1. AuPd4Ba2Ge3 [P-4m2]: r²SCAN electrons per atom (filled shells, Ba 5p) 6.0, band centre from the Fermi level (filled shells, Ba 5p) -13.29 eV, electrons per atom (filled shells, Pd 4d) 9.4, band centre from the Fermi level (filled shells, Pd 4d) -3.14 eV, electrons per atom (filled shells, Au 5d) 9.8, band centre from the Fermi level (filled shells, Au 5d) -4.30 eV
2. apatite-type La3Ba2Si3O12F(0001), outermost layer half a plane of Ba, subsurface 3 O, La3Si3O6F, 3 O, 2 Ba and 3 O: r²SCAN outer atoms move out from slab middle (Ba) -0.10 Å
3. Rh4SiP [R-3m], C_P center, 1 out of 4: BEEF-vdW density of states within about 0.4 eV of the Fermi level 0.559 states/eV per atom
4. AuCu I: r²SCAN interband ε2 (0.5 eV) 13, interband ε2 (0.75 eV) 11, interband ε2 (1 eV) 5.2, interband ε2 (1.25 eV) 2.5, interband ε2 (1.5 eV) 1.9, interband ε2 (2 eV) 7.0
5. C14H10N4O6S [P-1]: r2SCAN+rVV10 electron mass (at 5° from [011]) 4.9 m_e, electron mass (at 8° from the normal to the bc plane) 11 m_e, electron mass (at 18° from [01−1]) 22 m_e
6. Ce2CaI6 [C2/m]: r2SCAN+rVV10 mean Bader basin volume (Ca) 14.4 Å³, mean Bader basin volume (Ce) 25.6 Å³, mean Bader basin volume (I) 49.4 Å³
7. β-LiAsSe2, Se_As center, Δμ at the growth limit of lowest defect ΔHf: r2SCAN with HSE06 band edges formation energy with Fermi level in mid gap 0.57 eV
8. KGdTe2 [R-3m]: PBEsol lowest optical phonon at the zone centre (negative if imaginary) 88.38 cm⁻¹
9. Np2O2Se [P-3m1]: r²SCAN electron effective mass 1.50 electron masses
10. AlCdSbTe [R3m], temperature: 600, bands: hse06, carriers: electrons, doping: 19: phonons at Γ and the response to a field (r2SCAN+rVV10) static permittivity, as AMSET was given it 11.2, polar phonon's effective energy 23 meV
11. cubic W2HfO8, Nb_W center, Wyckoff site 4a, x = 0.85, y = 0.85, z = 0.85: HSE06 (remark: further charges may be stable) transition level above valence band (0/-1) 1.38 eV, transition level below conduction band (0/-1) 4.05 eV
12. ordered HfSe0.5S1.5 [P-3m1], T = 600 K: r2SCAN+rVV10 frequency below which heat is carried in 100 nm grains (50%) 49 cm-1, frequency below which heat is carried in 100 nm grains (90%) 115 cm-1
13. P2/c zinc tungstate (111)/P21/c tantalum oxynitride (11-1): r2SCAN+rVV10 work of separation 1.70 J/m², shortest distance across 2.02 Å, interface dipole 0.560 eV
14. PdZnLa2O6 [P21/c]: HSE06 calculated band gap 3.03 eV
15. RuThAsN [P4/nmm]: r²SCAN quadrupole coupling size (Ru) 48.7 MHz, highest NQR line (Ru) 14.6 MHz, field gradient Vzz (As) -4.92 ×10²¹ V/m², field gradient's asymmetry (As) 0.00, quadrupole coupling size (As) 37.0 MHz, highest NQR line (As) 18.5 MHz
16. CdNa4TeO6 [C2]: r²SCAN calculated least direct gap 2.63 eV, calculated band gap with spin-orbit coupling 2.58 eV